Calculated properties

Calculations on GaN5O14 in I-4 with rev-vdW-DF2 yield a unit cell volume of 500.1 Å³, a number of atoms in the cell of 40 and a volume per atom of 12.50 Å³.

With DFT (r2SCAN), we obtain for Ga1 P1 S2 Sc4 in P2/m a unit cell volume of 150.7 Å³ and a number of formula units Z of 1.

Calculations on Hf4 Si6 Ta5 Zr1 in P3 with DFT-PBEsol yield a unit cell volume (Z = 1) of 271.4 Å³.

With DFT (r2SCAN), we obtain for Ag5 Cu2 in I4/mmm a unit cell volume of 218.6 Å³ and a number of atoms in the cell of 14.

With r2SCAN+U, we obtain for Co1 La2 O6 Sr1 in Pna21 a unit cell volume (40 atoms) of 638.8 Å³.

With DFT-PBEsol, we obtain for K2HgCl4 in C2/m a unit cell volume of 399.3 Å³, a number of formula units Z of 2 and a volume per atom of 28.52 Å³.

With MACE-MPA-0 (machine-learned potential), we obtain for C4 N1 Na4 P3 in Pmm2 (remark: doubtful: it relaxed to a cell whose proportions differ from the given one's by over 8%) a unit cell volume (Z = 1) of 241.4 Å³.

With DFT-PBE, we obtain for C4 Ge3 Si5 in Pm a unit cell volume of 165.4 Å³ and a number of formula units Z of 1.

With vdW-DF-cx, we obtain for CrFe2Co2Ni7 in P-4m2 a unit cell volume of 127.3 Å³ and a number of formula units Z of 1.

With DFT (r2SCAN), we obtain for Al2 Hf1 Pt1 in Cmcm a unit cell volume of 269.3 Å³, a number of formula units Z of 4 and a volume per atom of 16.83 Å³.

With r2SCAN+rVV10, we obtain for Y2HfNiCu2Al3 in Amm2 a unit cell volume (Z = 2) of 317.0 Å³.

With WC, we obtain for AlGaV2O8 in Cm a unit cell volume of 266.3 Å³, a number of atoms in the cell of 24 and a volume per atom of 11.09 Å³.

Calculations on Co1 W5 in Cmmm with hybrid DFT (HSE06) (remark: doubtful) yield a unit cell volume of 182.9 Å³, a number of formula units Z of 2 and a volume per atom of 15.24 Å³.

Calculations on CoAg6Al in P4/mmm with DFT (r2SCAN) (remark: not the ground state) yield a unit cell volume (Z = 1) of 131.3 Å³.

With DFT-PBEsol, we obtain for β-BaZn2As2 a unit cell volume (Z = 2) of 219.3 Å³.

With r2SCAN+D4, we obtain for CuHgSeCl in Pbam a unit cell volume (16 atoms) of 377.3 Å³.

With hybrid DFT (HSE06), we obtain for Al2 O7 Si2 in C2/m a unit cell volume of 214.0 Å³, a number of atoms in the cell of 22 and a volume per atom of 9.726 Å³.

Calculations on Co3 F1 O5 in P2/m with r2SCAN+U yield a unit cell volume (Z = 2) of 157.5 Å³.

With DFT (r2SCAN), we obtain for Ag2HgSiOTeSe2 in Cm a unit cell volume (16 atoms) of 388.7 Å³ and a volume per atom of 24.29 Å³.

Calculations on CuAu-I Ga0.5Al0.5As with DFT (LDA) yield a unit cell volume (4 atoms) of 89.44 Å³ and a volume per atom of 22.36 Å³.

With DFT-PBEsol, we obtain for HfTiCN in P3m1 a unit cell volume of 44.65 Å³, a number of atoms in the cell of 4 and a volume per atom of 11.16 Å³.

Calculations on In3 Pt1 Y4 in P4/mmm with DFT (r2SCAN) yield a unit cell volume (8 atoms) of 201.8 Å³ and a volume per atom of 25.22 Å³.

With DFT-PBEsol, we obtain for Cu1 Ni1 Ta1 Zn1 in F-43m a unit cell volume (16 atoms) of 207.9 Å³.

With optPBE-vdW, we obtain for Ir2 Ni1 Si3 Ti3 in P-62m a unit cell volume of 128.1 Å³ and a number of formula units Z of 1.